Simulation summary

ScAlCO (space group P63mc)
functional: DFT-r2SCAN
lattice thermal conductivity in its best direction at 300 K by the Boltzmann equation in r2SCAN: 27.74 W/(m K)

ScTi(BO3)2 (space group P21/c), temperature: 300, grain: 20
functional: DFT-r2SCAN
remark: without scattering by spins
lattice thermal conductivity in its best direction at 300 K by the Boltzmann equation in r2SCAN: 16.17 W/(m K)
mean lattice thermal conductivity with one isotope of each element at 300 K by the Boltzmann equation in r2SCAN: 15.64 W/(m K)
lattice thermal conductivity along a at 300 K by the Boltzmann equation in r2SCAN: 14.83 W/(m K)
lattice thermal conductivity along b at 300 K by the Boltzmann equation in r2SCAN: 16.03 W/(m K)
lattice thermal conductivity along c at 300 K by the Boltzmann equation in r2SCAN: 14.91 W/(m K)

ordered Mg0.5Hg0.5Te (space group I-42d), temperature: 300
functional: r²SCAN+rVV10
lattice thermal conductivity in its best direction at 300 K by the Boltzmann equation in r2SCAN: 0.71 W/(m K)
mean lattice thermal conductivity with one isotope of each element at 300 K by the Boltzmann equation in r2SCAN: 0.70 W/(m K)
share of the heat-carrying phonons' scattering that is by four-phonon collisions at 300 K by the Boltzmann equation in r2SCAN: 33.4 %
free path beyond which half of the heat is carried at 300 K by the Boltzmann equation in r2SCAN: 25.5 nm
lattice thermal conductivity along a at 300 K by the Boltzmann equation in r2SCAN: 0.70 W/(m K)
lattice thermal conductivity along b at 300 K by the Boltzmann equation in r2SCAN: 0.70 W/(m K)

CaFe2O4-type BaDy2O4, temperature: 300
functional: DFT-r2SCAN
lattice thermal conductivity in its best direction at 300 K by the Boltzmann equation in r2SCAN: 9.09 W/(m K)
mean lattice thermal conductivity with one isotope of each element at 300 K by the Boltzmann equation in r2SCAN: 5.83 W/(m K)
share of the heat-carrying phonons' scattering that is by four-phonon collisions at 300 K by the Boltzmann equation in r2SCAN: 5.0 %
free path beyond which half of the heat is carried at 300 K by the Boltzmann equation in r2SCAN: 31.9 nm
lattice thermal conductivity along a at 300 K by the Boltzmann equation in r2SCAN: 4.55 W/(m K)
lattice thermal conductivity along b at 300 K by the Boltzmann equation in r2SCAN: 9.09 W/(m K)

tetragonal thallium monoselenide
functional: r²SCAN+rVV10
lattice thermal conductivity in its best direction at 300 K by the Boltzmann equation in r2SCAN: 0.95 W/(m K)

ScBr2Cl (space group C2/m), temperature: 300
functional: r²SCAN+rVV10
lattice thermal conductivity in its best direction at 300 K by the Boltzmann equation in r2SCAN: 5.57 W/(m K)
mean lattice thermal conductivity with one isotope of each element at 300 K by the Boltzmann equation in r2SCAN: 3.12 W/(m K)
share of the heat-carrying phonons' scattering that is by four-phonon collisions at 300 K by the Boltzmann equation in r2SCAN: 14.6 %
free path beyond which half of the heat is carried at 300 K by the Boltzmann equation in r2SCAN: 11.0 nm
lattice thermal conductivity along a at 300 K by the Boltzmann equation in r2SCAN: 1.05 W/(m K)
lattice thermal conductivity along b at 300 K by the Boltzmann equation in r2SCAN: 5.57 W/(m K)

K2Ba2O3 (space group C2/m)
functional: DFT-r2SCAN
lattice thermal conductivity in its best direction at 300 K by the Boltzmann equation in r2SCAN: 2.59 W/(m K)

Li2MgTa2Nb2O8 (space group P2/m), temperature: 300, grain: 20
functional: DFT-r2SCAN
lattice thermal conductivity in its best direction at 300 K by the Boltzmann equation in r2SCAN: 26.87 W/(m K)
mean lattice thermal conductivity with one isotope of each element at 300 K by the Boltzmann equation in r2SCAN: 16.83 W/(m K)
share of the heat-carrying phonons' scattering that is by four-phonon collisions at 300 K by the Boltzmann equation in r2SCAN: 7.4 %
free path beyond which half of the heat is carried at 300 K by the Boltzmann equation in r2SCAN: 36.1 nm
lattice thermal conductivity along a at 300 K by the Boltzmann equation in r2SCAN: 18.03 W/(m K)
lattice thermal conductivity along b at 300 K by the Boltzmann equation in r2SCAN: 26.87 W/(m K)

CuZnAuSiTe4 (space group I-4), temperature: 300
functional: r²SCAN+rVV10
lattice thermal conductivity in its best direction at 300 K by the Boltzmann equation in r2SCAN: 1.14 W/(m K)
mean lattice thermal conductivity with one isotope of each element at 300 K by the Boltzmann equation in r2SCAN: 1.06 W/(m K)
share of the heat-carrying phonons' scattering that is by four-phonon collisions at 300 K by the Boltzmann equation in r2SCAN: 22.9 %
free path beyond which half of the heat is carried at 300 K by the Boltzmann equation in r2SCAN: 18.4 nm
lattice thermal conductivity along a at 300 K by the Boltzmann equation in r2SCAN: 1.14 W/(m K)
lattice thermal conductivity along b at 300 K by the Boltzmann equation in r2SCAN: 1.14 W/(m K)

CaDy2Ta2WN6 (space group C2221)
functional: DFT-r2SCAN
lattice thermal conductivity in its best direction at 300 K by the Boltzmann equation in r2SCAN: 29.82 W/(m K)

lutetium(III) oxide (space group Ia-3), temperature: 300
functional: DFT-r2SCAN
lattice thermal conductivity in its best direction at 300 K by the Boltzmann equation in r2SCAN: 13.81 W/(m K)
mean lattice thermal conductivity with one isotope of each element at 300 K by the Boltzmann equation in r2SCAN: 13.87 W/(m K)
share of the heat-carrying phonons' scattering that is by four-phonon collisions at 300 K by the Boltzmann equation in r2SCAN: 2.3 %
free path beyond which half of the heat is carried at 300 K by the Boltzmann equation in r2SCAN: 158.6 nm
lattice thermal conductivity along a at 300 K by the Boltzmann equation in r2SCAN: 13.81 W/(m K)
lattice thermal conductivity along b at 300 K by the Boltzmann equation in r2SCAN: 13.81 W/(m K)
observed: thermal conductivity = 12.2 W/(m K) (undoped)

ZnHfN2 (space group P3m1)
functional: DFT-r2SCAN
lattice thermal conductivity in its best direction at 300 K by the Boltzmann equation in r2SCAN: 9.53 W/(m K)

Er2TeS2 (space group Immm)
functional: r²SCAN+rVV10
lattice thermal conductivity in its best direction at 300 K by the Boltzmann equation in r2SCAN: 5.12 W/(m K)

Cu2GaBS4 (space group I-4)
functional: DFT-r2SCAN
lattice thermal conductivity in its best direction at 300 K by the Boltzmann equation in r2SCAN: 7.14 W/(m K)

LiInSi (space group F-43m), temperature: 300
functional: r²SCAN+rVV10
lattice thermal conductivity in its best direction at 300 K by the Boltzmann equation in r2SCAN: 11.90 W/(m K)
mean lattice thermal conductivity with one isotope of each element at 300 K by the Boltzmann equation in r2SCAN: 11.99 W/(m K)
share of the heat-carrying phonons' scattering that is by four-phonon collisions in r2SCAN with dispersion forces at 300 K: 10 %
free path beyond which half of the heat is carried at 300 K by the Boltzmann equation in r2SCAN: 103.6 nm
lattice thermal conductivity along a at 300 K by the Boltzmann equation in r2SCAN: 11.90 W/(m K)
lattice thermal conductivity along b at 300 K by the Boltzmann equation in r2SCAN: 11.90 W/(m K)

Cs2Ag2Cu2TaVTe8 (space group P2)
functional: r²SCAN+rVV10
lattice thermal conductivity in its best direction at 300 K by the Boltzmann equation in r2SCAN: 0.90 W/(m K)

ordered Ga0.5Al0.5N (space group P3m1)
functional: DFT-r2SCAN
lattice thermal conductivity in its best direction at 300 K by the Boltzmann equation in r2SCAN: 213.18 W/(m K)
mean lattice thermal conductivity with one isotope of each element at 300 K by the Boltzmann equation in r2SCAN: 199.78 W/(m K)
share of the heat-carrying phonons' scattering that is by four-phonon collisions at 300 K by the Boltzmann equation in r2SCAN: 2.7 %
free path beyond which half of the heat is carried at 300 K by the Boltzmann equation in r2SCAN: 527.8 nm
lattice thermal conductivity along a at 300 K by the Boltzmann equation in r2SCAN: 213.18 W/(m K)
lattice thermal conductivity along b at 300 K by the Boltzmann equation in r2SCAN: 213.18 W/(m K)

ZnGa2ON2 (space group P3m1), temperature: 300
functional: r²SCAN+rVV10
lattice thermal conductivity in its best direction at 300 K by the Boltzmann equation in r2SCAN: 68.16 W/(m K)
mean lattice thermal conductivity with one isotope of each element at 300 K by the Boltzmann equation in r2SCAN: 62.20 W/(m K)
share of the heat-carrying phonons' scattering that is by four-phonon collisions at 300 K by the Boltzmann equation in r2SCAN: 6.8 %
free path beyond which half of the heat is carried at 300 K by the Boltzmann equation in r2SCAN: 160.0 nm
lattice thermal conductivity along a at 300 K by the Boltzmann equation in r2SCAN: 68.16 W/(m K)
lattice thermal conductivity along b at 300 K by the Boltzmann equation in r2SCAN: 68.16 W/(m K)

CuAu-ordered copper gallium selenide
functional: DFT-r2SCAN
lattice thermal conductivity in its best direction at 300 K by the Boltzmann equation in r2SCAN: 10.20 W/(m K)

Sc2TeS2 (space group Immm)
functional: r²SCAN+rVV10
lattice thermal conductivity in its best direction at 300 K by the Boltzmann equation in r2SCAN: 7.97 W/(m K)

ScSe2 (space group C2/m), temperature: 300
functional: DFT-r2SCAN
lattice thermal conductivity in its best direction at 300 K by the Boltzmann equation in r2SCAN: 5.36 W/(m K)
mean lattice thermal conductivity with one isotope of each element at 300 K by the Boltzmann equation in r2SCAN: 4.91 W/(m K)
share of the heat-carrying phonons' scattering that is by four-phonon collisions at 300 K by the Boltzmann equation in r2SCAN: 3.8 %
free path beyond which half of the heat is carried at 300 K by the Boltzmann equation in r2SCAN: 29.1 nm
lattice thermal conductivity along a at 300 K by the Boltzmann equation in r2SCAN: 4.81 W/(m K)
lattice thermal conductivity along b at 300 K by the Boltzmann equation in r2SCAN: 4.34 W/(m K)

Ba2InTaO6 (space group Fm-3m), temperature: 300
functional: DFT-r2SCAN
lattice thermal conductivity in its best direction at 300 K by the Boltzmann equation in r2SCAN: 6.59 W/(m K)
mean lattice thermal conductivity with one isotope of each element at 300 K by the Boltzmann equation in r2SCAN: 6.62 W/(m K)
share of the heat-carrying phonons' scattering that is by four-phonon collisions at 300 K by the Boltzmann equation in r2SCAN: 14.4 %
free path beyond which half of the heat is carried at 300 K by the Boltzmann equation in r2SCAN: 13.4 nm
lattice thermal conductivity along a at 300 K by the Boltzmann equation in r2SCAN: 6.59 W/(m K)
lattice thermal conductivity along b at 300 K by the Boltzmann equation in r2SCAN: 6.59 W/(m K)

Ag2HgGeTe4 (space group I-4)
functional: r²SCAN+rVV10
lattice thermal conductivity in its best direction at 300 K by the Boltzmann equation in r2SCAN: 0.45 W/(m K)

calcium selenite (space group P21/c)
functional: DFT-r2SCAN
lattice thermal conductivity in its best direction at 300 K by the Boltzmann equation in r2SCAN: 3.39 W/(m K)

CdGa2SnP4 (space group I-4), temperature: 300
functional: r²SCAN+rVV10
lattice thermal conductivity in its best direction at 300 K by the Boltzmann equation in r2SCAN: 27.55 W/(m K)
mean lattice thermal conductivity with one isotope of each element at 300 K by the Boltzmann equation in r2SCAN: 28.69 W/(m K)
share of the heat-carrying phonons' scattering that is by four-phonon collisions at 300 K by the Boltzmann equation in r2SCAN: 13.9 %
free path beyond which half of the heat is carried at 300 K by the Boltzmann equation in r2SCAN: 396.8 nm
lattice thermal conductivity along a at 300 K by the Boltzmann equation in r2SCAN: 27.55 W/(m K)
lattice thermal conductivity along b at 300 K by the Boltzmann equation in r2SCAN: 27.55 W/(m K)

RbYTe2 (space group P63/mmc)
functional: r²SCAN+rVV10
lattice thermal conductivity in its best direction at 300 K by the Boltzmann equation in r2SCAN: 3.10 W/(m K)

GaAlS3 (space group Cc), temperature: 300
functional: DFT-r2SCAN
lattice thermal conductivity in its best direction at 300 K by the Boltzmann equation in r2SCAN: 12.57 W/(m K)
mean lattice thermal conductivity with one isotope of each element at 300 K by the Boltzmann equation in r2SCAN: 9.30 W/(m K)
share of the heat-carrying phonons' scattering that is by four-phonon collisions at 300 K by the Boltzmann equation in r2SCAN: 9.5 %
free path beyond which half of the heat is carried at 300 K by the Boltzmann equation in r2SCAN: 120.2 nm
lattice thermal conductivity along a at 300 K by the Boltzmann equation in r2SCAN: 8.93 W/(m K)
lattice thermal conductivity along b at 300 K by the Boltzmann equation in r2SCAN: 7.80 W/(m K)

Y2SeO6 (space group P212121)
functional: DFT-r2SCAN
lattice thermal conductivity in its best direction at 300 K by the Boltzmann equation in r2SCAN: 5.13 W/(m K)

chalcopyrite BeGeAs2, temperature: 300
functional: DFT-r2SCAN
lattice thermal conductivity in its best direction at 300 K by the Boltzmann equation in r2SCAN: 46.29 W/(m K)
mean lattice thermal conductivity with one isotope of each element at 300 K by the Boltzmann equation in r2SCAN: 48.66 W/(m K)
share of the heat-carrying phonons' scattering that is by four-phonon collisions at 300 K by the Boltzmann equation in r2SCAN: 6.1 %
free path beyond which half of the heat is carried at 300 K by the Boltzmann equation in r2SCAN: 332.0 nm
lattice thermal conductivity along a at 300 K by the Boltzmann equation in r2SCAN: 46.29 W/(m K)
lattice thermal conductivity along b at 300 K by the Boltzmann equation in r2SCAN: 46.29 W/(m K)

Cu2InGaTe4 (space group I-4)
functional: DFT-r2SCAN
lattice thermal conductivity in its best direction at 300 K by the Boltzmann equation in r2SCAN: 7.91 W/(m K)

AgCuAl2Te4 (space group I-42m), temperature: 300
functional: DFT-r2SCAN
lattice thermal conductivity in its best direction at 300 K by the Boltzmann equation in r2SCAN: 4.16 W/(m K)
mean lattice thermal conductivity with one isotope of each element at 300 K by the Boltzmann equation in r2SCAN: 3.82 W/(m K)
share of the heat-carrying phonons' scattering that is by four-phonon collisions at 300 K by the Boltzmann equation in r2SCAN: 20.0 %
free path beyond which half of the heat is carried at 300 K by the Boltzmann equation in r2SCAN: 74.0 nm
lattice thermal conductivity along a at 300 K by the Boltzmann equation in r2SCAN: 4.16 W/(m K)
lattice thermal conductivity along b at 300 K by the Boltzmann equation in r2SCAN: 4.16 W/(m K)